Simulation summary

Crystal & Space group & Method & Result \\
\hline
trigonal CsHgBr$_{3}$ & P3$_{1}$21 & r2SCAN+rVV10 and r2SCAN & piezoelectric stress coefficient e$_{33}$ maximized over crystal orientation 0.09 C/m²; maximum d$_{33}$ over all directions 8.9 pC/N; maximum piezoelectric strain constant in shear 19.2 pC/N; magnitude of d$_{h}$ 0.0 pC/N; largest longitudinal piezoelectric voltage constant 76.1 mV m/N; (k_t²)_max 0.3 % \\
Bi6Cr2O15 & Ccc2 & r2SCAN & piezoelectric stress coefficient e$_{33}$ maximized over crystal orientation 1.53 C/m²; largest longitudinal piezoelectric voltage constant 121 mV m/N \\
orthorhombic C$_{2}$H$_{2}$O$_{4}$Pb & P2$_{1}$2$_{1}$2$_{1}$ & r2SCAN+rVV10 and r2SCAN & piezoelectric stress coefficient e$_{33}$ maximized over crystal orientation 0.13 C/m²; maximum d$_{33}$ over all directions 3.7 pC/N; maximum piezoelectric strain constant in shear 18.4 pC/N; magnitude of d$_{h}$ 0.0 pC/N; largest longitudinal piezoelectric voltage constant 27.6 mV m/N; (k_t²)_max 0.2 % \\
half-Heusler LiAlSi & - & r2SCAN & piezoelectric stress coefficient e$_{33}$ maximized over crystal orientation 0.55 C/m²; maximum d$_{33}$ over all directions 4.2 pC/N; maximum piezoelectric strain constant in shear 7.3 pC/N; magnitude of d$_{h}$ 0.0 pC/N; largest longitudinal piezoelectric voltage constant 27.8 mV m/N; (k_t²)_max 1.3 % \\
orthorhombic SrCaAl$_{4}$O$_{8}$ & Imm2 & r2SCAN & piezoelectric stress coefficient e$_{33}$ maximized over crystal orientation 1.43 C/m²; maximum d$_{33}$ over all directions 11.0 pC/N; maximum piezoelectric strain constant in shear 12.1 pC/N; magnitude of d$_{h}$ 5.1 pC/N; largest longitudinal piezoelectric voltage constant 112 mV m/N; (k_t²)_max 12.9 % \\
orthorhombic ZnTiN$_{2}$ & Pna2$_{1}$ & r2SCAN & piezoelectric stress coefficient e$_{33}$ maximized over crystal orientation 0.89 C/m²; maximum d$_{33}$ over all directions 7.0 pC/N; maximum piezoelectric strain constant in shear 7.7 pC/N; magnitude of d$_{h}$ 1.3 pC/N; largest longitudinal piezoelectric voltage constant 45.4 mV m/N; (k_t²)_max 2.3 % \\
hexagonal PtS$_{2}$ & P6$_{3}$mc & r2SCAN+rVV10 and r2SCAN & piezoelectric stress coefficient e$_{33}$ maximized over crystal orientation 0.20 C/m²; maximum d$_{33}$ over all directions 5.9 pC/N; maximum piezoelectric strain constant in shear 10.4 pC/N; magnitude of d$_{h}$ 5.2 pC/N; largest longitudinal piezoelectric voltage constant 83.9 mV m/N; (k_t²)_max 1.4 % \\
monoclinic Cu$_{2}$CdGeSe$_{2}$S$_{2}$ & C2 & r2SCAN & piezoelectric stress coefficient e$_{33}$ maximized over crystal orientation 0.17 C/m²; maximum d$_{33}$ over all directions 2.4 pC/N; maximum piezoelectric strain constant in shear 5.1 pC/N; magnitude of d$_{h}$ 0.2 pC/N; largest longitudinal piezoelectric voltage constant 21.3 mV m/N; (k_t²)_max 0.2 % \\
monoclinic CuGe$_{2}$P$_{3}$ & Cc & r2SCAN & piezoelectric stress coefficient e$_{33}$ maximized over crystal orientation 0.32 C/m²; maximum d$_{33}$ over all directions 2.0 pC/N; maximum piezoelectric strain constant in shear 3.0 pC/N; magnitude of d$_{h}$ 0.7 pC/N; largest longitudinal piezoelectric voltage constant 12.2 mV m/N; (k_t²)_max 0.3 % \\
CsTlBr4 & P212121 & r2SCAN+rVV10 and r2SCAN & piezoelectric stress coefficient e$_{33}$ maximized over crystal orientation 0.01 C/m²; maximum d$_{33}$ over all directions 0.5 pC/N; maximum piezoelectric strain constant in shear 3.9 pC/N; magnitude of d$_{h}$ 0.0 pC/N; largest longitudinal piezoelectric voltage constant 7.3 mV m/N; (k_t²)_max 0.0 % \\
tetragonal Be$_{2}$GeSiN$_{4}$ & I$\bar{4}$ & r2SCAN & piezoelectric stress coefficient e$_{33}$ maximized over crystal orientation 0.10 C/m²; maximum d$_{33}$ over all directions 0.2 pC/N; maximum piezoelectric strain constant in shear 0.5 pC/N; magnitude of d$_{h}$ 0.0 pC/N; largest longitudinal piezoelectric voltage constant 3.2 mV m/N; (k_t²)_max 0.0 % \\
trigonal BaPdWO$_{6}$ & P312 & r2SCAN & piezoelectric stress coefficient e$_{33}$ maximized over crystal orientation 0.28 C/m²; maximum d$_{33}$ over all directions 4.7 pC/N; maximum piezoelectric strain constant in shear 11.4 pC/N; magnitude of d$_{h}$ 0.0 pC/N; largest longitudinal piezoelectric voltage constant 31.1 mV m/N; (k_t²)_max 0.3 % \\
rhombohedral ZnCr$_{2}$SnO$_{6}$ & R3 & r2SCAN+U and HSE06 & piezoelectric stress coefficient e$_{33}$ maximized over crystal orientation 0.62 C/m²; maximum d$_{33}$ over all directions 3.6 pC/N; maximum piezoelectric strain constant in shear 5.3 pC/N; magnitude of d$_{h}$ 0.6 pC/N; largest longitudinal piezoelectric voltage constant 27.4 mV m/N; (k_t²)_max 1.0 % \\
trigonal Mg$_{3}$BiSb & P3m1 & r2SCAN+rVV10 and r2SCAN & piezoelectric stress coefficient e$_{33}$ maximized over crystal orientation 0.14 C/m²; maximum d$_{33}$ over all directions 5.3 pC/N; maximum piezoelectric strain constant in shear 10.2 pC/N; magnitude of d$_{h}$ 0.9 pC/N; largest longitudinal piezoelectric voltage constant 22.5 mV m/N; (k_t²)_max 0.1 % \\
CaLaFeMoO6 & Pc & r2SCAN+U and HSE06 & piezoelectric stress coefficient e$_{33}$ maximized over crystal orientation 0.30 C/m²; maximum d$_{33}$ over all directions 2.8 pC/N; maximum piezoelectric strain constant in shear 4.4 pC/N; magnitude of d$_{h}$ 0.4 pC/N; largest longitudinal piezoelectric voltage constant 11.3 mV m/N; (k_t²)_max 0.1 % \\
beta-NaGaO$_{2}$ & - & r2SCAN & piezoelectric stress coefficient e$_{33}$ maximized over crystal orientation 1.03 C/m²; maximum d$_{33}$ over all directions 16.4 pC/N; maximum piezoelectric strain constant in shear 24.7 pC/N; magnitude of d$_{h}$ 4.7 pC/N; largest longitudinal piezoelectric voltage constant 195 mV m/N; (k_t²)_max 13.0 % \\
BeGeP2 & I-42d & r2SCAN & piezoelectric stress coefficient e$_{33}$ maximized over crystal orientation 0.16 C/m²; maximum d$_{33}$ over all directions 0.9 pC/N; maximum piezoelectric strain constant in shear 1.7 pC/N; magnitude of d$_{h}$ 0.0 pC/N; largest longitudinal piezoelectric voltage constant 9.7 mV m/N; (k_t²)_max 0.1 % \\
LiScP2O7 & P21 & r2SCAN & piezoelectric stress coefficient e$_{33}$ maximized over crystal orientation 0.19 C/m²; maximum d$_{33}$ over all directions 2.0 pC/N; maximum piezoelectric strain constant in shear 3.0 pC/N; magnitude of d$_{h}$ 3.2 pC/N; largest longitudinal piezoelectric voltage constant 33.1 mV m/N; (k_t²)_max 0.4 % \\
orthorhombic La$_{3}$SiO$_{2}$N$_{3}$ & Fmm2 & r2SCAN & piezoelectric stress coefficient e$_{33}$ maximized over crystal orientation 2.27 C/m²; maximum d$_{33}$ over all directions 10.1 pC/N; maximum piezoelectric strain constant in shear 19.4 pC/N; magnitude of d$_{h}$ 9.1 pC/N; largest longitudinal piezoelectric voltage constant 22.8 mV m/N; (k_t²)_max 4.6 % \\
Ba2Ga2SiO7 & P21 & r2SCAN & piezoelectric stress coefficient e$_{33}$ maximized over crystal orientation 0.12 C/m²; maximum d$_{33}$ over all directions 1.5 pC/N; maximum piezoelectric strain constant in shear 3.8 pC/N; magnitude of d$_{h}$ 0.2 pC/N; largest longitudinal piezoelectric voltage constant 19.7 mV m/N; (k_t²)_max 0.1 % \\